Rb3Y2UTe6 in C2/m
functional: r²SCAN+rVV10
effective density of states in the valence band at 300 K: 4.3e+20 cm⁻³
energy offset ΔE to the next same-spin valence band: 0.00 eV
energy distance to the opposite-spin VBM: 1.28 eV

RaCr(PO4)2 in C2/m
functional: r²SCAN+U
effective density of states in the valence band at 300 K: 2.2e+20 cm⁻³
energy offset ΔE to the next same-spin valence band: 0.28 eV
energy distance to the opposite-spin VBM: 0.45 eV